Crystal & Symmetry & Functional & Result \\
\hline
NiPdAl$_2$ & P4/mmm & DFT-r2SCAN & magnitude of e²qQ/h at the Pd site 11.5 MHz; highest nuclear quadrupole resonance frequency of palladium 3.46 MHz; EFG V$_{zz}$ (Al) -0.02 ×10²¹ V/m² \\
SrCoZnP & P4/nmm & r2SCAN+rVV10 & magnitude of e²qQ/h at the Co site 15.7 MHz; highest nuclear quadrupole resonance frequency of cobalt 3.36 MHz; EFG V$_{zz}$ (Zn) 2.47 ×10²¹ V/m²; electric field gradient asymmetry η at the zinc nucleus 0.00; magnitude of e²qQ/h at the Zn site 7.28 MHz; highest nuclear quadrupole resonance frequency of zinc 2.18 MHz \\
Zr$_4$TaAl$_3$ & I4/mcm & DFT-r2SCAN & magnitude of e²qQ/h at the Ta site 1099 MHz; highest nuclear quadrupole resonance frequency of tantalum 235 MHz \\
LuPt2Be & Cmcm & DFT-r2SCAN & magnitude of e²qQ/h at the Be site 0.379 MHz; highest nuclear quadrupole resonance frequency of beryllium 0.190 MHz \\
C$_8$H$_{13}$NO$_3$S & P2$_1$ & r2SCAN+rVV10 & magnitude of e²qQ/h at the S site 29.5 MHz; highest nuclear quadrupole resonance frequency of sulfur 17.0 MHz \\
CsIn(CO$_3$)$_2$ & R$\bar{3}$ & DFT-r2SCAN & magnitude of e²qQ/h at the O site 7.95 MHz; highest nuclear quadrupole resonance frequency of oxygen 2.11 MHz \\
Tl3IClF & P21/m & r2SCAN+rVV10 & magnitude of e²qQ/h at the Cl site 2.44 MHz; highest nuclear quadrupole resonance frequency of chlorine 1.29 MHz; EFG V$_{zz}$ (F) 1.79 ×10²¹ V/m²; electric field gradient asymmetry η at the fluorine nucleus 0.31 \\
Mn$_3$Co$_2$RuAs$_3$ & Amm2 & DFT-r2SCAN & magnitude of e²qQ/h at the Ru site 13.0 MHz; highest nuclear quadrupole resonance frequency of ruthenium 3.84 MHz \\
ordered Mg$_{0.5}$Zn$_{0.5}$Ga & P4/mmm & DFT-r2SCAN & magnitude of e²qQ/h at the Ga site 9.83 MHz; highest nuclear quadrupole resonance frequency of gallium 4.95 MHz \\
Ru3Al2B2 & Cmmm & DFT-r2SCAN & magnitude of e²qQ/h at the B site 0.446 MHz; highest nuclear quadrupole resonance frequency of boron 0.229 MHz \\
BNi$_3$Zn & P6$_3$/mmc & DFT-r2SCAN & magnitude of e²qQ/h at the Zn site 8.86 MHz; highest nuclear quadrupole resonance frequency of zinc 2.66 MHz; EFG V$_{zz}$ (B) 0.52 ×10²¹ V/m²; electric field gradient asymmetry η at the boron nucleus 0.00; magnitude of e²qQ/h at the B site 0.509 MHz; highest nuclear quadrupole resonance frequency of boron 0.254 MHz \\
BaCuSb & P6$_3$/mmc & r2SCAN+rVV10 & magnitude of e²qQ/h at the Cu site 48.2 MHz; highest nuclear quadrupole resonance frequency of copper 24.1 MHz; EFG V$_{zz}$ (Sb) -9.50 ×10²¹ V/m²; electric field gradient asymmetry η at the antimony nucleus 0.00; magnitude of e²qQ/h at the Sb site 125 MHz; highest nuclear quadrupole resonance frequency of antimony 37.4 MHz \\